compound, symmetry, functional, result
Ni2MnIn, No. 139, r2SCAN meta-GGA, cell volume V (Z = 2) 109.6 Å³
Al4NAsBiSb, No. 6, PET-OMAD-S (machine-learned potential), cell volume V (Z = 2) 379.4 Å³
GaAlN2, No. 160, DFT (PBEsol), "volume of the conventional unit cell (hexagonal axes, 12 atoms) 131.4 Å³"
BaCaAsBr, No. 166, DFT (PBEsol), "unit cell volume (hexagonal axes, Z = 6) 805.4 Å³"
Mg2SiGeO6, C2/m, r2SCAN meta-GGA, volume of the conventional unit cell 171.9 Å³; number of formula units Z 2; volume per atom 8.597 Å³
Sr2Ga2Si2PN5, No. 1, MACE-MPA-0+D3(BJ) (machine-learned potential), unit cell volume (12 atoms) 168.8 Å³
Co2Ag3, No. 166, EAM (force field), "volume of the unit cell (hexagonal axes, 15 atoms) 222.4 Å³"
C14H12N2O4SZn, P-1, r2SCAN+rVV10, volume of the conventional unit cell (Z = 2) 642.6 Å³; volume per atom 9.450 Å³
HfPtSe4, P-1, rev-vdW-DF2, cell volume V (12 atoms) 288.8 Å³
Heusler FeCo2In, No. 225, DFT (PBEsol), cell volume 203.6 Å³; number of atoms in the cell 16; volume per atom 12.72 Å³
Co4MgGe, No. 187, PW91, conventional cell volume 72.62 Å³; number of formula units Z 1
Ti2MoPtSi4, No. 6, PET-MAD-S 1.6 (machine-learned potential), unit-cell volume 119.1 Å³; number of atoms in the cell 8; volume per atom 14.88 Å³